{"compound": "(NF3)(BrF5)", "space_group": "Cmc21", "method": "r2SCAN+D4", "conventional cell volume [Å³]": 574.4, "number of atoms in the cell": 40}
{"compound": "monoclinic MnCrS2", "space_group": "No. 12", "method": "DFT-r2SCAN", "conventional cell volume (Z = 2) [Å³]": 136.9}
{"compound": "orthorhombic Mg3TiO2(BO3)2", "space_group": "No. 26", "method": "r2SCAN+rVV10", "conventional cell volume [Å³]": 267.4, "number of formula units Z": 2}
{"compound": "HfSn4SSe9", "space_group": "Cm", "method": "r2SCAN+D3(BJ)", "conventional cell volume (Z = 2) [Å³]": 778.2}
{"compound": "rhombohedral CaLaAsSe", "space_group": "No. 160", "method": "DFT-r2SCAN", "conventional cell volume (hexagonal axes, 12 atoms) [Å³]": 340.6}
{"compound": "tetragonal CsRbLi2S2", "space_group": "No. 99", "method": "optB88-vdW", "conventional cell volume [Å³]": 148.7, "number of formula units Z": 1}
{"compound": "monoclinic Gd6GeTe3Se2", "space_group": "No. 12", "method": "DFT-PBEsol", "remark": "not the ground state", "conventional cell volume (Z = 2) [Å³]": 640.5}
{"compound": "tetragonal YScRuAg", "space_group": "No. 99", "method": "DFT-HSE06", "conventional cell volume [Å³]": 80.67, "number of atoms in the cell": 4}
{"compound": "cubic ZrPtPdMg", "space_group": "No. 216", "method": "HSE03", "conventional cell volume (16 atoms) [Å³]": 276.0}
{"compound": "HGaO2", "space_group": "R3m", "method": "Hartree-Fock", "conventional cell volume (hexagonal axes) [Å³]": 110.0, "number of atoms in the cell": 12}
{"compound": "cubic Cs2KIrBr6", "space_group": "No. 225", "method": "DFT-r2SCAN", "conventional cell volume [Å³]": 1411, "number of atoms in the cell": 40}
{"compound": "triclinic C8H9BrN2O3", "space_group": "No. 2", "method": "r2SCAN+D4", "conventional cell volume (46 atoms) [Å³]": 487.9}
{"compound": "cubic IrAgCuAl", "space_group": "No. 216", "method": "DFT-PBEsol", "conventional cell volume [Å³]": 220.9, "number of formula units Z": 4, "volume per atom [Å³]": 13.80}
{"compound": "orthorhombic Sr2IrSiSe6", "space_group": "No. 65", "method": "DFT-r2SCAN", "conventional cell volume (Z = 2) [Å³]": 472.4, "volume per atom [Å³]": 23.62}
{"compound": "cubic Cs2CeF6", "space_group": "No. 225", "method": "DFT-PBEsol", "conventional cell volume [Å³]": 826.6, "number of formula units Z": 4}
{"compound": "cubic MnS2", "space_group": "No. 227", "method": "DFT-r2SCAN", "conventional cell volume (48 atoms) [Å³]": 892.3}
{"compound": "hexagonal Mn2W3O8", "space_group": "No. 186", "method": "r2SCAN+U", "conventional cell volume [Å³]": 303.7, "number of atoms in the cell": 26}
{"compound": "hexagonal PuPdP", "space_group": "No. 194", "method": "DFT-r2SCAN", "conventional cell volume [Å³]": 117.8, "number of atoms in the cell": 6, "volume per atom [Å³]": 19.64}
{"compound": "tetragonal Cs2MgPbSe4", "space_group": "No. 121", "method": "DFT-r2SCAN", "conventional cell volume [Å³]": 546.1, "number of atoms in the cell": 16}
{"compound": "tetragonal HfVAu4", "space_group": "No. 123", "method": "PET-OMat-S (machine-learned potential)", "conventional cell volume [Å³]": 106.5, "number of atoms in the cell": 6}
{"compound": "perovskite SmScO3", "method": "DFT-PBEsol", "conventional cell volume (Z = 4) [Å³]": 248.8}
{"compound": "tetragonal SrZnPF", "space_group": "No. 129", "method": "SevenNet-0+D3(BJ) (machine-learned potential)", "conventional cell volume [Å³]": 141.7, "number of formula units Z": 2}
{"compound": "tetragonal Sc5Rh4Pd", "space_group": "No. 123", "method": "DFT-PBEsol", "conventional cell volume [Å³]": 164.1, "number of atoms in the cell": 10, "volume per atom [Å³]": 16.41}
{"compound": "tetragonal Hf4NiAl", "space_group": "No. 97", "method": "DFT (LDA)", "conventional cell volume (Z = 2) [Å³]": 214.0}
{"compound": "Ti4AlGeN2", "space_group": "P-6m2", "method": "DFT-r2SCAN", "conventional cell volume (8 atoms) [Å³]": 103.1, "volume per atom [Å³]": 12.88}
{"compound": "tetragonal LaMgAsO", "space_group": "No. 129", "method": "DFT-r2SCAN", "conventional cell volume [Å³]": 163.5, "number of atoms in the cell": 8}
{"compound": "monoclinic TaMo3S7Te", "space_group": "No. 8", "method": "r2SCAN+D3(BJ)", "conventional cell volume [Å³]": 460.1, "number of formula units Z": 2, "volume per atom [Å³]": 19.17}
{"compound": "delafossite YCuO2", "space_group": "No. 166", "method": "DFT-HSE06", "conventional cell volume (hexagonal axes, 12 atoms) [Å³]": 183.9, "volume per atom [Å³]": 15.32}
{"compound": "orthorhombic TaRuNiCu", "space_group": "No. 47", "method": "HISS", "conventional cell volume (4 atoms) [Å³]": 52.11}
{"compound": "NiAs-type RhBi", "space_group": "No. 194", "method": "r2SCAN+rVV10", "conventional cell volume [Å³]": 82.96, "number of atoms in the cell": 4}
{"compound": "Li12DyFe", "space_group": "Fm-3c", "method": "DFT-PBE", "conventional cell volume (Z = 8) [Å³]": 2169}
{"compound": "CaZn2SiAs", "space_group": "I4mm", "method": "DFT-PBEsol", "conventional cell volume [Å³]": 185.9, "number of formula units Z": 2}